[HSE06+SOC] YBr3 in R-3, No. 148, mobile holes (h⁺): Seebeck coefficient at 300 K (doping 1e+18 per cm³) = 539 μV/K, Seebeck coefficient at 300 K (doping 1e+19 per cm³) = 342 μV/K, Seebeck coefficient at 300 K (doping 1e+20 per cm³) = 163 μV/K, Seebeck coefficient at 300 K (doping 1e+21 per cm³) = 61 μV/K